At the MACE-MPA-0 (machine-learned potential) level, FeReB2 (Amm2) shows a frequency of the lowest Γ-point optical mode (negative values denote imaginary frequencies) of 115.6 cm^-1.
According to DFT (r2SCAN), Pd substituting for In in amorphous In40O60 (mean over sites, Fermi level at the valence band's top, against fcc Pd and tetragonal In) (remark: the same calculation in HSE06 failed its lab check; a learned potential made the glass; only 2 of 6 sites gave a value) has a defect formation energy (q = -3) of 10.13 eV.
At the HSE06+BSE level, ScRbSe2 (R-3m) shows an exciton binding energy (lowest direct state) of 0.441 eV.
According to r2SCAN+rVV10, amorphous Si72Y28 oxynitride with 60% N (remark: a learned potential made the glass) has a density of 3.59 g/cm^3.
At the hybrid DFT (HSE06) level, Nb2YRb3O8 (P-3m1) shows a computed E_gap of 5.94 eV.
According to DFT (r2SCAN), CuAu5Mg4 (P4/mmm) has an a of 3.274 Å and a c-axis lattice parameter of 15.71 Å.
At the DFT (r2SCAN) level, ScLiO2 (I41/amd) (at 300 K) shows a cubic force at classical thermal amplitudes (% of harmonic) of 14, a percentage contribution of four-phonon processes to the scattering of heat-carrying phonons of 30 and a percent of lattice heat conduction due to interband phonon tunneling of 12.
At the r2SCAN+U level, FeLiBO3 (P1) shows a computed E_gap of 2.75 eV.
At the DFT (r2SCAN) level, L12 CuNi3 (at 300 K) shows a median mean free path of heat-carrying phonons of 14 nm, a median phonon group velocity (heat-carrying modes) of 2.8 km s⁻¹ and a thermal-conductivity-weighted median phonon lifetime of 5.0 ps.
At the DFT (r2SCAN) level, Pt9YSb2 (P4/mmm) (remark: metallic, and in good metals electrons carry most of the heat) shows a B/G ratio of 4.40, a longitudinal wave velocity of 3.90 km s⁻¹, a shear-wave speed c_s of 1.63 km s⁻¹, an average sound velocity of 1.84 km s⁻¹, a Debye temperature θ_D of 214 K and a κ_ph,min of 0.61 W/m-K.
At the DFT (r2SCAN) level, SiO2 (C2221) (remark: signs depend on the cell's orientation) shows a d14 coefficient for second-harmonic generation of 0.17 pm/V.
According to PET-OMat-S (machine-learned potential), V2PdAu (P4/mmm) has a G_H of 83.36 GPa, an E_VRH of 215.3 GPa, a C11 of 230.3 GPa, a C12 of 165.5 GPa, a C13 of 115.4 GPa and a C33 of 296.1 GPa.